Calculated properties

Task: estimate the r2SCAN+U result for zircon-type NbBO4.
Answer: volume of the unit cell (24 atoms) 213.1 Å³

Q: What does r2SCAN give for CaMgF4 (C2/c)?
A: The volume of the unit cell (Z = 4) is 292.3 Å³.

Task: estimate the PBEsol result for beta-cristobalite SiO2 (I-42d).
Answer: volume of the unit cell 184.2 Å³ and number of formula units Z 4

Task: estimate the r2SCAN result for Ag2GaAl3 (P-3m1).
Answer: volume of the unit cell 99.18 Å³ and number of formula units Z 1